Simulation summary

| Formula | Symmetry | Method | Powder d_eff [pm/V] | Maximum SHG coefficient d for parallel pump and harmonic polarizations [pm/V] | Nonlinear optical Miller delta δM [pm/V] |
|---|---|---|---|---|---|
| ZnIn2SnO6 | R3 | r2SCAN | 1.60 | 2.43 | 0.042 |